DFT results

Mn$_5$Co$_6$Ga (Immm) by r2SCAN → bulk modulus 203 GPa
La$_2$Re$_3$B$_7$ (Pcca) by r2SCAN → states at the Fermi level 0.24 per eV per atom